Calculations on ThBiSb (I4/mmm) with r2SCAN+rVV10 yield a unit cell volume of 365.0 Å³ and a number of atoms in the cell of 12. Calculations on GeRb2Te4 (P2_1/c) with HSEsol yield a unit cell volume (28 atoms) of 1096 Å³.